- gamma-CsPbI3 (space group #62): hybrid DFT (HSE06) calculated least direct gap 2.31 eV
- C6H14Cl6N2Pt (space group #166): hybrid DFT (HSE06) calculated least direct gap 3.36 eV, calculated band gap with spin-orbit coupling 3.27 eV, calculated least direct gap with spin-orbit coupling 3.27 eV